With DFT-PBEsol, we obtain for Ti₃Ir₂NiGaSi₂ in Amm2, orthorhombic a unit cell volume (Z = 2) of 249.1 Å³.

Calculations on CdZnO2 in Cmmm with DFT (r2SCAN) yield a cell volume of 235.0 Å³ and a number of formula units Z of 4.

With optPBE-vdW, we obtain for PtZn8 in I4/mmm a unit cell volume of 270.2 Å³, a number of formula units Z of 2 and a volume per atom of 15.01 Å³.

With DFT (r2SCAN), we obtain for CaPtIn₄ in Cmcm, orthorhombic a unit cell volume of 566.6 Å³ and a number of formula units Z of 4.